Simulation summary

orthorhombic MgZnAl in Pnma by r2SCAN => maximum ρλ over the transport axes 23.2 ×10⁻¹⁶ Ω m²